Computed values

compound; symmetry; case; method; energy relative to the unstrained structure [meV per atom]; mean biaxial stress (tension positive) [GPa]
Pu₃Al; P4mm; (001) in-plane biaxial strain of +3.6%; PET-OMat-S (machine-learned potential); 12.67; 2.473
Ca2Co2BSi; Immm; -3% biaxial strain in the (100) plane; PET-OMAD-S (machine-learned potential); 13.33; -4.337